A15 Nb₃Te(100) on a tetragonal Y₂BiO₂(101) substrate | r2SCAN+rVV10 | W_sep: 1.89 J/m2 | shortest interatomic distance across the interface: 2.13 angstrom | contact potential: -0.11 eV
rhombohedral Bi₂Se₃(0001) on a cubic Rb₂SnCl₆(111) substrate | r2SCAN+rVV10 | W_sep: 0.219 J/m2 | shortest interatomic distance across the interface: 3.45 angstrom | interface dipole: 0.213 eV
orthorhombic W₂C(101) on a cubic Ca(111) substrate | r2SCAN+rVV10 | W_sep: 2.65 J/m2 | shortest interatomic distance across the interface: 2.48 angstrom | contact potential: 1.15 eV
Fm-3m ScAs(100) on P-4m2 InGaSb2(001) [zincblende (100)] | r2SCAN+rVV10 (remark: this method failed a lab check: work of separation) | W_sep: 0.66 J/m2
hexagonal NbB₂(101̄1) on a cubic HfN(100) substrate | r2SCAN+rVV10 | W_sep: 2.34 J/m2 | shortest interatomic distance across the interface: 2.38 angstrom | contact potential: 2.24 eV
I4/m Zr5Te4(110) on P63/mmc Ru(0001) | r2SCAN+rVV10 | W_sep: 2.39 J/m2 | shortest interatomic distance across the interface: 2.52 angstrom | contact potential: -1.54 eV
hexagonal WS₂(0001) on a tetragonal SnO₂(100) substrate, coincidence cell 2 | r2SCAN+rVV10 | W_sep: 0.330 J/m2 | shortest interatomic distance across the interface: 3.00 angstrom | interface dipole: -0.757 eV
tetragonal InGaSb₂(112) [zincblende (110)] on a rhombohedral Tl₂O(0001) substrate | r2SCAN+rVV10 | W_sep: 0.26 J/m2 | shortest interatomic distance across the interface: 3.65 angstrom | interface dipole: 0.09 eV
fcc Ag(100) on a cubic SrTe(100) substrate | r2SCAN+rVV10 (remark: this method failed a lab check: work of separation) | W_sep: 0.821 J/m2
Fm-3m CaTe(100) on Pnma YF3(010) | r2SCAN+rVV10 | W_sep: 0.39 J/m2 | shortest interatomic distance across the interface: 2.34 angstrom | interface dipole: -0.04 eV
rock-salt MgO(100) on a tetragonal SnO₂(110) substrate | r2SCAN+rVV10 | W_sep: 1.16 J/m2 | shortest interatomic distance across the interface: 1.98 angstrom | interface dipole: -1.93 eV
Na₂O(111)/Cu(111) interface | r2SCAN+rVV10 (remark: this method failed a lab check: a work of adhesion's change between two substrates) | W_sep: 0.59 J/m2 | W_ad (capped at 2γ_metal): 0.59 J/m2 | wetting angle θ: 133 degrees
Pnma LaBO3(101) on Cmcm MgTi2O5(110) | r2SCAN+rVV10 | W_sep: 1.02 J/m2 | shortest interatomic distance across the interface: 1.90 angstrom | interface dipole: -0.246 eV
B2 TiTc(100) on a hexagonal BaAgP(101̄0) substrate | r2SCAN+rVV10 (remark: this method failed a lab check: work of separation) | W_sep: 1.96 J/m2
Fm-3m Pt(111) on P63/mmc LiNbO2(0001) | r2SCAN+rVV10 (remark: this method failed a lab check: work of separation) | W_sep: 1.44 J/m2
cubic GaAs(111)B on a trigonal CaZn₂As₂(0001) substrate | r2SCAN+rVV10 | W_sep: 1.05 J/m2 | shortest interatomic distance across the interface: 2.40 angstrom | interface dipole: 0.371 eV